Simulation summary

compound	space group	functional	result
Ag<sub>24</sub>Sb<sub>7</sub>PS<sub>32</sub>	Cm	a learned potential, harmonic, at constant volume, without any electrons' part, on a structure that the potential relaxed and DFT didn't	harmonic heat capacity at 298 K by a learned potential 1466 J/(mol K)
molybdenum nitride Mo<sub>2</sub>N<sub>3</sub>	Cm	r2SCAN	energy above the convex hull 24 meV/atom; E<sub>coh</sub> 5.63 eV per atom; density of states at the Fermi level 0.04 per eV per atom; unenhanced Sommerfeld coefficient γ 0.40 mJ/(mol K²); mass per unit volume 7.19 g cm⁻³